* EuBN in Cmcm: r2SCAN, harmonic ratio of the frequencies just above and just below the lowest phonon gap in r2SCAN (1 for a gapless spectrum) 1.45, phonon cutoff frequency from r2SCAN 1157 cm⁻¹, lowest Γ-point optical phonon frequency (r2SCAN, negative if imaginary) 75 cm⁻¹